Simulation summary

compound & symmetry & system & theory & remark & result \\
\hline
Pm-3m BaZrO3(100) on P4/nmm BaZrN2(001) & - & - & r²SCAN+rVV10 with HSE06 band edges & - & valence band discontinuity ΔE$_v$ (positive if higher in BaZrO$_3$) -1.60 eV; conduction band discontinuity ΔE$_c$ (positive if higher in BaZrO$_3$) 1.09 eV \\
hexagonal K$_6$CoSe$_4$ & P6$_3$mc & for T = 300 K & r²SCAN+rVV10 & - & κ$_L$ along a 0.98 W/(m K); LTC along the b-axis 0.98 W/(m K); lattice thermal conductivity along the c axis 1.1 W/(m K) \\
CdTe & - & Sb$_{Te}$ & HSE06 & further charges may be stable & ZPL position for electron capture by a center of charge 0 1.15 eV; lattice reorganization energy λ (e⁻ capture, initial q = 0) 0.25 eV; avg. phonon energy (e⁻ capture at q = 0) 16 meV; lower bound on the Huang–Rhys factor S for electron capture in charge state 0 15.2; classical nonradiative multiphonon (NMP) barrier for electron capture in charge state 0 0.81 eV; luminescence band maximum for radiative capture of an electron by the defect with charge 0 0.90 eV \\
trigonal CaScIrO$_6$ & P$\bar{3}$1c & Ir-193 Mossbauer data & r2SCAN & - & Ir Mössbauer isomer shift with respect to iridium metal 1.59 mm/s \\